First-principles data

[r²SCAN with HSE06 band edges] Ag10Si4O13 [No. 2]: n-type doping limit below the CBM = 0.18 eV